First-principles data

When Y2C3N6 (space group C2/m) (+1.2% biaxial strain in the (001) plane) is calculated with vdW-DF3-opt1, the calculated smallest direct gap is 2.559 eV.
When orthorhombic Ag2GeS2Te (space group Cmc21) (+3% shear, axes [010] and [001]) is calculated with HSE06, the calculated smallest direct gap is 1.412 eV, the energy relative to the unstrained cell is 1.125 meV/atom and the shear stress is 0.470 GPa.